DFT results

Compound & Symmetry & Functional & Result \\
\hline
NiB & No. 62 & PET-OMAD-S (machine-learned potential) & unit cell volume 62.84 Å³; number of formula units Z 4; volume per atom 7.856 Å³ \\
Li2WO4 & Fd-3m & optB88-vdW & cell volume V (Z = 8) 617.8 Å³ \\
Cd4Mg2S3Se3 & No. 8 & r²SCAN & conventional cell volume 499.9 Å³; number of atoms in the cell 24; volume per atom 20.83 Å³ \\
Cs4La4SeS3Te4 & No. 160 & PBEsol & volume of the unit cell (hexagonal axes) 1760 Å³; number of formula units Z 3; volume per atom 36.66 Å³ \\
Bi2TcHf6 & No. 189 & r²SCAN & volume of the conventional unit cell (9 atoms) 197.6 Å³ \\
PuInK2F8 & No. 119 & r²SCAN & volume of the unit cell (24 atoms) 363.8 Å³ \\
Cs2SCl4Br2 & No. 139 & PBEsol & unit cell volume 547.1 Å³; number of atoms in the cell 18 \\
RuP8 & No. 12 & r²SCAN & volume of the unit cell (18 atoms) 303.1 Å³ \\